Simulation summary

With DFT-HSE06, we obtain for KCaBi (space group P4/nmm) a volume of the unit cell (6 atoms) of 247.0 Å³.
With BEEF-vdW, we obtain for CaGe2Al2 (space group P4/nmm, #129) a cell volume of 216.4 Å³, a number of atoms in the cell of 10 and a volume per atom of 21.64 Å³.
Calculations on InTiIr2 (space group I4/mmm, #139) with DFT-r2SCAN yield a unit cell volume of 125.4 Å³, a number of atoms in the cell of 8 and a volume per atom of 15.68 Å³.
With MACE-MPA-0 (machine-learned potential), we obtain for AsPO4 (space group Cmcm, #63) (remark: doubtful: it relaxed to a cell whose proportions differ from the given one's by over 8%) a unit cell volume of 395.2 Å³ and a number of formula units Z of 4.
Calculations on NiCo2RuSi2 (space group P3m1, #156) with PET-OMat-S (machine-learned potential) yield a cell volume of 68.29 Å³ and a number of atoms in the cell of 6.
Calculations on Ga3AlBa2O8 (space group P1, #1) with DFT-PBEsol yield a unit cell volume of 215.3 Å³ and a number of formula units Z of 1.
With DFT (LDA), we obtain for WSSe (space group R3m, #160) a unit-cell volume (hexagonal axes) of 163.5 Å³, a number of formula units Z of 3 and a volume per atom of 18.17 Å³.
Calculations on ZnTa4C2P (space group P-6m2, #187) with DFT-PBEsol yield a unit-cell volume of 109.2 Å³, a number of formula units Z of 1 and a volume per atom of 13.65 Å³.
With PET-OMAD-S (machine-learned potential), we obtain for BiBaPS4 (space group C2/m, #12) a cell volume V of 695.9 Å³ and a number of atoms in the cell of 28.
With MS2, we obtain for TaP (space group Fm-3m, #225) a unit cell volume of 127.1 Å³ and a number of formula units Z of 4.
With DFT-r2SCAN, we obtain for AuCr2V3 (space group P4/mmm, #123) a cell volume (6 atoms) of 83.52 Å³ and a volume per atom of 13.92 Å³.
With SevenNet-0 (machine-learned potential), we obtain for BiInPt6 (space group P4/mmm, #123) a unit cell volume of 139.4 Å³, a number of formula units Z of 1 and a volume per atom of 17.42 Å³.
Calculations on Co2AgCu (space group P4mm) with EAM (force field) yield a cell volume V (4 atoms) of 52.38 Å³.
Calculations on L12 Co3Nb with DFT-PBEsol yield a volume of the conventional unit cell of 46.07 Å³ and a number of atoms in the cell of 4.
With DFT-PBEsol, we obtain for AuHgNi10 (space group C2/m, #12) a volume of the conventional unit cell of 280.1 Å³, a number of formula units Z of 2 and a volume per atom of 11.67 Å³.
With TM, we obtain for Ga2TiZn (space group P4/mmm, #123) a unit-cell volume (4 atoms) of 58.22 Å³.
Calculations on V2Ru3 (space group I4/mmm) with AM05 yield a cell volume of 132.7 Å³, a number of atoms in the cell of 10 and a volume per atom of 13.27 Å³.
Calculations on Al2Sr3As3P (space group C2, #5) with DFT-PBEsol yield a cell volume V of 926.9 Å³ and a number of formula units Z of 4.
With rigid-ion Morse (force field), we obtain for SnGeO4 (space group I41/a) a volume of the conventional unit cell of 261.2 Å³ and a number of formula units Z of 4.
Calculations on Zn2CaSe3 (space group P3m1, #156) with PET-OMat-S (machine-learned potential) yield a conventional cell volume (Z = 1) of 163.5 Å³.
Calculations on ordered Sn0.125Si0.875C (space group Pm, #6) with DFT-PBE yield a volume of the conventional unit cell of 179.4 Å³ and a number of atoms in the cell of 16.
With PET-OMAD-S (machine-learned potential), we obtain for La2Sc3N5 (space group Immm) a volume of the conventional unit cell of 273.1 Å³, a number of formula units Z of 2 and a volume per atom of 13.65 Å³.
Calculations on SiGe7 (space group Pmm2, #25) with DFT-PBEsol yield a unit-cell volume of 179.4 Å³, a number of formula units Z of 1 and a volume per atom of 22.42 Å³.
Calculations on W3Nb2Ta (space group P1, #1) with DFT-r2SCAN yield a unit-cell volume (12 atoms) of 202.1 Å³.
Calculations on Ba6Ni3Sc2IrO18 (space group R-3m) with r²SCAN+U yield a cell volume V (hexagonal axes) of 1235 Å³ and a number of formula units Z of 3.
Calculations on Cr7Ge (space group Pm-3, #200) with DFT-r2SCAN yield a unit-cell volume (8 atoms) of 105.8 Å³.
Calculations on VTa2C3 (space group P-3m1, #164) with DFT-r2SCAN yield a unit cell volume (Z = 1) of 62.94 Å³.
With MS-B86bl, we obtain for BiLu2SbO6 (space group R3, #146) (remark: doubtful: this method may have relaxed the cell to another structure than the given one) a unit-cell volume (hexagonal axes) of 520.0 Å³, a number of formula units Z of 3 and a volume per atom of 17.33 Å³.
Calculations on ScNbMnFe (space group P42/mmc) with MACE-MPA-0 (machine-learned potential) yield a cell volume V of 119.4 Å³, a number of atoms in the cell of 8 and a volume per atom of 14.93 Å³.
With DFT-r2SCAN, we obtain for ZnCa2O3 (space group Immm, #71) a unit cell volume (Z = 2) of 148.3 Å³ and a volume per atom of 12.36 Å³.
Calculations on ThCr2Si2-type BaRu2As2 (space group I4/mmm) with DFT (LDA) yield a unit cell volume of 202.9 Å³, a number of atoms in the cell of 10 and a volume per atom of 20.29 Å³.
Calculations on Co2Zn2Si (space group P-3m1) with DFT-PBEsol yield a volume of the conventional unit cell of 62.96 Å³ and a number of atoms in the cell of 5.